Calculated properties

crystal, symmetry, functional, remark, result
AsSbSeTe2, R3m, rVV10, -, average volume per atom 30 Å^3/atom
Ag3SnSe2S2, C2, r²SCAN+rVV10, -, mean energy of the filled selenium 4p states measured from the Fermi level -2.69 eV; per-atom electron population of the occupied S(3p) states 4.8; mean energy of the filled sulfur 3p states measured from the Fermi level -3.11 eV
MgSnSb2, I-42d, r²SCAN with spin–orbit coupling, "The undoped crystal's own electrons and holes change the coefficient by 10 μV/K or more up to 10¹⁹ per cm³ at 900 K, and the second set's often at heavier doping and lower temperature too. Those values hang on the gap, and on giving electrons and holes the same relaxation time. r2SCAN usually makes a gap too narrow. HSE06 gives these bands a gap of 0.85 eV", undoped a-axis Seebeck coefficient at 600 K -256 uV/K; undoped a-axis Seebeck coefficient at 900 K -146 uV/K; intrinsic c-axis thermopower at 600 K -173 uV/K; intrinsic c-axis thermopower at 900 K -66 uV/K
TiRuAl4, Amm2, LDA, -, average volume per atom 14 Å^3/atom
CeZnTl, P63/mmc, r2SCAN, -, average Bader volume per Ce atom 23.6 Å³; average Bader volume per Zn atom 20.5 Å³; average Bader volume per Tl atom 31.4 Å³
Mg3Ru, Pmmn, r2SCAN, -, average volume per atom 17 Å^3/atom
Co2NiPdN, P4/mmm, r2SCAN, -, interband imaginary permittivity ε″ at 3 eV 11; interband imaginary permittivity ε″ at 5 eV 8.9
Pt2SnBi3, Pm, r²SCAN+rVV10, -, average net Bader charge per Pt atom -0.96 e; average net Bader charge per Sn atom 0.66 e; average net Bader charge per Bi atom 0.42 e